Zn4SSe2Te (R3m); HISS+SOC; electron effective mass m* 0.16 m₀
tetragonal Cu2InGaSe4 (I-42m); r²SCAN; electron effective mass m* 0.05 m₀
Tl2SnSb2S6 (P-3); HSE06 with spin-orbit coupling where it matters; electron effective mass m* 0.39 m₀
trigonal RbK5P2 (P3m1); r²SCAN; electron effective mass m* 0.18 m₀